With PET-OMat-S (machine-learned potential), we obtain for K2Mg2SbBi [P4mm] a volume of the conventional unit cell of 202.0 Å³ and a number of atoms in the cell of 6. With PET-OMAD-S (machine-learned potential), we obtain for CaAg2Al [P63/mmc] a volume of the conventional unit cell (8 atoms) of 164.8 Å³ and a volume per atom of 20.61 Å³. With DFT (r2SCAN), we obtain for ScRu2 [Fd-3m] a volume of the conventional unit cell of 387.8 Å³ and a number of atoms in the cell of 24. Calculations on Au4Se4Br3Cl [P1, #1] with r2SCAN+D3(BJ) yield a volume of the conventional unit cell of 326.9 Å³ and a number of atoms in the cell of 12. With PET-OMat (a learned potential that was trained on PBE), at its own relaxed structure and not DFT's, we obtain for GdNi [Cmcm] a volume of the conventional unit cell (Z = 4) of 164.9 Å³. With DFT (r2SCAN), we obtain for TaCu2 [I4/mmm, #139] a volume of the conventional unit cell (6 atoms) of 82.13 Å³. With DFT (PBEsol), we obtain for Nb2Ti2CN [Pm, #6] (remark: doubtful: it relaxed to a cell whose proportions differ from the given one's by over 8%) a volume of the conventional unit cell (Z = 1) of 77.83 Å³. Calculations on AuGa [Cmmm, #65] with DFT (PBEsol) (remark: doubtful: it relaxed to a cell whose proportions differ from the given one's by over 8%) yield a volume of the conventional unit cell of 70.08 Å³, a number of atoms in the cell of 4 and a volume per atom of 17.52 Å³. Calculations on Li2Na2SeTe [P4mm] with DFT (PBEsol) yield a volume of the conventional unit cell (6 atoms) of 140.5 Å³ and a volume per atom of 23.42 Å³. With r2SCAN+rVV10, we obtain for MgAgAs [Pnma] a volume of the conventional unit cell (Z = 4) of 231.5 Å³ and a volume per atom of 19.29 Å³. With optPBE-vdW, we obtain for GaTe [Fmm2] a volume of the conventional unit cell (16 atoms) of 523.8 Å³. Calculations on spinel tricobalt tetraselenide [Fd-3m, #227] with DFT (r2SCAN) yield a volume of the conventional unit cell (56 atoms) of 995.1 Å³ and a volume per atom of 17.77 Å³.